{"formula": "InSe", "case": "freestanding sheet, double layer, interlayer rotation 180°, Se–Se eclipsed across the interface", "xc": "PBE+D4", "binding energy of the two layers [J/m²]": 0.182}
{"formula": "InGaS2", "case": "freestanding sheet, bilayer, 180° twist, S above a hollow site", "xc": "PET-MAD-S 1.6+D3(BJ) (machine-learned potential)", "binding energy of the two layers [J/m²]": 0.292}